Calculated properties

| compound | space group | functional | result |
|---|---|---|---|
| YSc3In2N6 | Amm2 | PET-OMAD-S (machine-learned potential) | conventional cell volume (Z = 2) 293.0 Å³ |
| 2H delafossite AgAlO2 | - | GGA-PBEsol | unit cell volume (8 atoms) 87.65 Å³; volume per atom 10.96 Å³ |
| SrLaFe2O6 | R-3 | r2SCAN+U | cell volume V (hexagonal axes, Z = 6) 706.8 Å³ |
| NH4Fe(SO4)2 | R3 | r2SCAN+U+rVV10 | unit cell volume (hexagonal axes) 472.8 Å³; number of formula units Z 3 |
| ZrTaNb2 | Fm-3m | SCAN | volume of the unit cell 302.5 Å³; number of formula units Z 4 |
| Na5Li3O4 | P-43m | GGA-PBEsol | unit-cell volume 145.8 Å³; number of formula units Z 1 |
| Li2FeP4O12 | Pmna | HSE | volume of the conventional unit cell 463.2 Å³; number of formula units Z 2; volume per atom 12.19 Å³ |
| Rb4MgAs2 | R-3m | r2SCAN+rVV10 | unit cell volume (hexagonal axes) 896.7 Å³; number of formula units Z 3 |
| VSbO5 | Cc | r2SCAN+U | conventional cell volume (28 atoms) 304.6 Å³; volume per atom 10.88 Å³ |
| ZrTaC2 | P4/mmm | r2SCAN+D3(BJ)-ATM | conventional cell volume 47.61 Å³; number of formula units Z 1; volume per atom 11.90 Å³ |
| TiS5 | Cmcm | r2SCAN+D3(BJ) | volume of the conventional unit cell 483.2 Å³; number of atoms in the cell 24 |
| TiTaCu | P4/nmm | r²SCAN | cell volume 92.82 Å³; number of atoms in the cell 6; volume per atom 15.47 Å³ |
| cubic CdTe | F-43m | HSE06+D3 | unit cell volume 267.6 Å³; number of formula units Z 4 |
| Mg2B | P-3m1 | HSE | cell volume V (6 atoms) 94.89 Å³ |
| W2TiS2Se4 | P3m1 | r2SCAN+D3(BJ) | unit cell volume 185.1 Å³; number of formula units Z 1; volume per atom 20.56 Å³ |
| SrThTe4 | P21 | r2SCAN+rVV10 | unit cell volume 384.1 Å³; number of formula units Z 2; volume per atom 32.01 Å³ |